First-principles data

When AgGa2BiSe2 (space group I-4m2) is calculated with PET-MAD-S 1.6 (machine-learned potential), the cell volume V is 329.8 Å³ and the number of atoms in the cell is 12. We ran r²SCAN on orthorhombic La-Cu-In compound LaCuIn2 (space group Cmcm, no. 63) and found that its cell volume V is 377.5 Å³, its number of atoms in the cell is 16 and its volume per atom is 23.59 Å³. We ran PBE+D3(BJ) on tetragonal MoN (molybdenum mononitride) (space group I4/mmm, no. 139) and found that its cell volume V is 91.66 Å³ and its number of atoms in the cell is 8. We ran HSE06+D3(BJ) on monoclinic ZrSn2S4Se2 (space group Cm, no. 8) and found that its cell volume V is 411.6 Å³ and its number of atoms in the cell is 18.